Calculations on cubic Ca1 O6 Ra2 W1 (Fm-3m) with r2SCAN + SOC yield a r2SCAN gap with the coupling of 3.26 eV.

Calculations on conduction electrons in orthorhombic Cd3 Se4 Te1 Zn2 (Imm2) with r2SCAN + SOC yield a Seebeck coefficient at 900 K (doping 1e+18 per cm³) of -349 μV/K, a Seebeck coefficient at 900 K (doping 1e+19 per cm³) of -176 μV/K and a Seebeck coefficient at 900 K (doping 1e+20 per cm³) of -61 μV/K.

Calculations on cubic Be1 Te1 (F-43m) with AFQMC on cohesion (against r2SCAN+rVV10) yield a correction by AFQMC to the cohesive energy of -0.16 eV per atom.

Calculations on Mg5Au6Ge (Cmmm) with r²SCAN yield a permittivity at 633 nm (ε1) of -24 and a permittivity at 633 nm (ε2) of 19.

Calculations on triclinic Hf3 Ir1 O12 Sr4 (P-1) with HSE06 yield a sizes of the largest moments within atomic spheres (Ir) of 0.51 μB.

With r²SCAN, we obtain for orthorhombic Bi1 Na1 S4 Sn2 (Fmm2) a states at the Fermi level of 0.017 per eV per atom.

With r²SCAN, we obtain for hexagonal Ga3 Ir1 Sn2 Y3 (P-62m) a mean Bader charge (Y) of 1.60 e, a mean Bader charge (Ir) of -1.73 e, a mean Bader charge (Ga) of -0.04 e and a mean Bader charge (Sn) of -1.48 e.

With r²SCAN, we obtain for rhombohedral As1 Cd1 Ga1 Se1 (R3m) a lowest optical phonon at the zone centre (negative if imaginary) of 45.37 cm⁻¹.

With r²SCAN, we obtain for La2FeSi3 (Fmmm) a states at the Fermi level per eV per atom of its element (La 5d) of 0.26, a states at the Fermi level per eV per atom of its element (La 4f) of 0.047, a states at the Fermi level per eV per atom of its element (Fe 3d) of 0.59 and a states at the Fermi level per eV per atom of its element (Si 3p) of 0.15.

With r2SCAN+rVV10 shifted to the HSE06 gap, we obtain for orthorhombic Ag1 Fr1 Pa1 Se3 (Cmcm) a refractive index at long wavelengths of 2.27, an electronic permittivity of 5.15, a refractive index at 589 nm of 2.37, a birefringence at long wavelengths of 0.163, a birefringence at 589 nm of 0.206 and an onset of direct absorption at 1 per μm of 2.72 eV.

Calculations on tetragonal Cd1 Se5 Zn4 (I-4m2) with r²SCAN (remark: signs depend on the cell's orientation) yield a piezoelectric stress coefficient (e15) of -0.07 C/m² and a piezoelectric stress coefficient (e31) of -0.03 C/m².

With r2SCAN+rVV10, we obtain for C6H6N4S4 (C2/c) a mean Bader basin volume (C) of 9.0 Å³, a mean Bader basin volume (H) of 6.2 Å³, a mean Bader basin volume (N) of 14.1 Å³ and a mean Bader basin volume (S) of 24.7 Å³.

With r2SCAN+D3(BJ), we obtain for a sheet of RuS (P4/nmm) (2 layers) a cleavage energy of 0.54 J/m².

With HSE06, we obtain for monoclinic O14 P4 Sn3 (P2_1/c) a calculated band gap of 4.81 eV.

With r2SCAN+U, we obtain for cubic F8 Pu3 (Pm-3m) a permittivity at 633 nm (ε1) of 2.7 and a permittivity at 633 nm (ε2) of 0.32.

With r²SCAN, we obtain for triclinic Cu1 F6 Zr1 (P-1) (temperature: 300 K) a cubic forces at classical thermal displacements percent of harmonic of 22, a four phonon percent of heat carrying phonons scattering of 17 and a tunnelling percent of conductivity of 21.

Calculations on As on O's site in MgO2 (Pa-3) with r2SCAN, against HSE06's band edges yield a defect's donor level, below the conduction-band bottom of 4.53 eV, a defect's acceptor level, above the valence-band top of 1.83 eV, a defect's deepest level, from the nearer band edge of 1.83 eV, a peak of the defect's emission of 1.66 eV and a defect's classical barrier to capture of 0.21 eV.

Calculations on non-crystalline gallium zinc oxide (Ga0.78Zn0.22O1.39) with r2SCAN+rVV10 (remark: a learned potential made the glass) yield a density of 5.202 g/cm³, a Young's modulus of 105.869 GPa, a mean coordination of the cations of 4.447, a mean bond length of 1.905 Å and a formation energy of -1.919 eV/atom.

With r2SCAN+U, we obtain for Ba4Mn2O7 (Cmce) (remark: without LO-TO splitting) a top optical phonon of 613 cm⁻¹.

Calculations on orthorhombic Ga3 Mg4 Pd1 (Pmm2) with r²SCAN yield a calculated band gap of 0.00 eV.

With r2SCAN+rVV10, we obtain for Bi8Te3 (R-3m) a states at the Fermi level of 0.055 per eV per atom.

With r2SCAN + SOC, we obtain for tetragonal Cd1 Ce1 O8 P2 (I-4m2) a r2SCAN gap with the coupling of 1.61 eV.

Calculations on recoil-free γ-ray resonance absorption by tin-119 in orthorhombic Cu1 La1 S2 Se1 Sn1 (Cmcm) with r²SCAN yield an isomer shift against CaSnO3 or SnO2 (Sn) of 4.01 mm/s, a quadrupole splitting (Sn) of 0.28 mm/s, a field gradient Vzz (Sn) of 2.89 ×10²¹ V/m² and a field gradient's asymmetry (Sn) of 0.98.

Calculations on Sr3Pb3N2Bi2 (P-6m2) (1 + 1 superlattice) with WC yield a calculated band gap of 0.00 eV.